Calculated properties

At the r2SCAN level, Zr$_5$SiSb$_3$ (space group P6$_3$/mcm, No. 193) shows a states at the Fermi level of 0.42 per eV per atom.